First-principles data

With DFT (r2SCAN), we obtain for Zn2InCr3S8 in R-3m a Neel temperature of 86 K, a mean field temperature of 138 K, a Curie Weiss temperature of 71 K, a magnon bandwidth of 39 meV, a fastest magnon speed of 5.2 km/s and a slowest magnon speed of 3.1 km/s. Calculations on monoclinic francium silver chloride Fr2Ag3Cl5 in C2/m with DFT-PBEsol (remark: doubtful) yield a hole mass (harmonic mean over directions) of 1.504 m_e. Calculations on monoclinic ordered Ba0.5Sr0.5Ge2P2 in P2/m with DFT (LDA) yield a volume of 22 Å³ per atom. With r2SCAN with spin–orbit coupling, we obtain for tetragonal Ti-Ni-Zn compound TiNi15Zn4 in P4/mmm an orbital moments (spins along c, Ti) of -0.003 μB and an orbital moments (spins along a, Ti) of -0.002 μB. With r2SCAN+rVV10, we obtain for monoclinic barium hafnium bromide BaHfBr6 in C2/m a hole density of states mass of 3.8 m_e, an effective density of valence states at 300 K of 1.9e+20 per cm³ and a distance to the next valence band of 0.02 eV. With DFT (r2SCAN), we obtain for rhombohedral Nb-V-Ru compound Nb2V3Ru in R-3m a colour CIELAB (L*) of 83, a colour CIELAB (a*) of -2, a colour CIELAB (b*) of 3 and a colour CIELAB (C*) of 3. Calculations on CeAg8Se6 in R-3 with DFT (r2SCAN) yield an energy above hull of 12 meV/atom, a cohesive energy of 3.28 eV/atom and a density of 7.00 g/cm³. With DFT (r2SCAN), we obtain for a (110) slab of tetragonal Sc-Pt-In compound Sc2Pt2In in P4/mbm (half a layer of In termination above Sc) a tensile surface stress averaged over directions of 1.2 N/m. Calculations on I4/mmm KAgO(101) deposited on P6_3/mmc molybdenum disulfide (0001) with r2SCAN+rVV10 with HSE06 band edges yield a valence offset (film less substrate) of 0.456 eV and a conduction offset (film less substrate) of 1.97 eV. With r2SCAN+rVV10, we obtain for Bi4CdSe7 in P-3m1 a shear modulus of 20 GPa and a Young's modulus of 52 GPa. With hybrid DFT (HSE06), we obtain for the V_O defect in rutile SnO2 in P4_2/mnm (remark: shallow levels aren't counted) a highest stable charge of 2 e and a lowest stable charge of 0 e. Calculations on trigonal potassium cadmium manganese fluoride K3CdMn2F9 in P-3m1 with r2SCAN+U yield an energy above hull of 11 meV/atom and a density of 3.66 g/cm³. With DFT (r2SCAN), we obtain for tetragonal Nb-Co-Al compound NbCoAl5 in P4/mmm a mean Bader charge (Nb) of -0.14 e, a mean Bader charge (Co) of -4.07 e and a mean Bader charge (Al) of 0.84 e. With r2SCAN+rVV10, we obtain for rhombohedral ordered HgSe0.5Te0.5 in R3m a lowest optical phonon at the zone centre (negative if imaginary) of -49.02 cm⁻¹. With r2SCAN+U, we obtain for LiYbFeF6 in P-1 a volume of 12 Å³ per atom. Calculations on a (100) slab of monoclinic HfYLaBaO6 in P2_1 with DFT (r2SCAN) yield a surface energy of 1.2 J/m². With SCAN+rVV10, we obtain for VRe2 in Fd-3m (remark: doubtful) a volume of 15 Å³ per atom. With r2SCAN+rVV10, we obtain for orthorhombic BiCu3O8Se2Br in Pmmn an elastic constant (C44) of 27.5 GPa, an elastic constant (C55) of 22.5 GPa and an elastic constant (C66) of 30.4 GPa. With r2SCAN+rVV10, we obtain for monoclinic strontium actinium protactinium arsenide Sr2AcPaAs4 in P2/m an energy above hull of 40 meV/atom, a cohesive energy of 4.83 eV/atom, a density of 6.50 g/cm³ and a formation energy with spin-orbit coupling of -1.486 eV/atom. With v2-sregTM, we obtain for cubic Nb-Co-Ni-Al compound NbCoNiAl in F-43m a density of states within about 0.2 eV of the Fermi level of 0.782 states/eV per atom, a mean Fermi velocity of 2.603 10⁵ m/s, a spin polarisation near the Fermi level of -55.66 % and a largest spin moment on one atom of 1.123 μB. Calculations on a (102) slab of tetragonal silver mercury gallium telluride AgHg2GaTe4 in I-42m with r2SCAN+rVV10 yield a surface energy of 0.3 J/m². With r2SCAN+rVV10, we obtain for tetragonal K5PPo in P4/mmm an energy above hull of 0.0 meV/atom, a cohesive energy of 2.19 eV/atom, a density of 2.75 g/cm³ and a formation energy with spin-orbit coupling of -0.644 eV/atom. With DFT (r2SCAN), we obtain for Nb3Pb on diamond(001) an interface energy of 3.63 J/m². Calculations on an isolated sheet of orthorhombic tin telluride Sn2Te3 in Pnma (1L nanosheet) with r2SCAN+rVV10 yield a surface electron affinity of 5.0 eV. With DFT (r2SCAN), we obtain for hexagonal ordered LaCuGe0.5Si0.5 in P-6m2 (remark: metallic, and in good metals electrons carry most of the heat) an electronic thermal conductivity by Wiedemann Franz at 300 K of 13 W/(m K), a bulk over shear modulus of 1.78, a longitudinal sound speed of 4.81 km/s, a transverse sound speed of 2.73 km/s, a mean sound speed of 3.03 km/s, a Debye temperature of 323 K and a minimum lattice thermal conductivity of 0.73 W/(m K). Calculations on the (10-2) surface of Mn2Cr5SbO12 in P-1 with DFT (r2SCAN) (remark: on (10−2), next to Mn and O) yield a barrier to splitting gaseous H2 in r2SCAN of 0.58 eV and an energy of H2's fragments side by side in r2SCAN of 0.22 eV. Calculations on Tl2SeBr6 in I4/m with HSEsol yield a volume of 30 Å³ per atom. With DFT (r2SCAN), we obtain for cubic ordered Ta0.5Nb0.5Co3 in Fm-3m a density of 10.97 g/cm³, an energy above competing phases of 45 meV/atom, a cohesive energy of 5.38 eV/atom and a states at Fermi level of 0.68 per eV per atom. With DFT (r2SCAN), we obtain for rhombohedral potassium lithium bismuth oxide KLi6BiO6 in R-3m a field gradient Vzz (K) of -0.85 ×10²¹ V/m², a field gradient's asymmetry (K) of 0.00, a quadrupole coupling size (K) of 1.24 MHz, a highest NQR line (K) of 0.618 MHz, a field gradient Vzz (Li) of 0.191 ×10²¹ V/m² and a field gradient's asymmetry (Li) of 0.19. Calculations on hexagonal titanium copper silicide TiCuSi in P6_3/mmc with SevenNet-0 (machine-learned potential) yield an energy of formation of -0.5 eV per atom. With r2SCAN+rVV10 with HSE06 band edges, we obtain for Im-3 iridium triphosphide (100) deposited on I4mm BST50(110) [perovskite (100)] a valence offset (film less substrate) of 3.32 eV and a conduction offset (film less substrate) of 0.71 eV. Calculations on the Vac_V defect in tetragonal zircon VBiO4 in I4_1/amd (in the growth limit that most favours this defect) with r2SCAN with HSE06 band edges yield a formation energy with Fermi level in mid gap of 3.07 eV.